Simulation summary

| Compound | Space group | System | Functional | Average potential for aluminum uptake down to 0.05 V [V] | Al storage capacity down to 0.05 V [mAh/g] | Relative volume change upon reaction with aluminum down to 0.05 V [%] |
|---|---|---|---|---|---|---|
| Ta6Au5C4 | No. 166 | metal: Al, role: anode | DFT (r2SCAN) | 0.18 | 607 | 124 |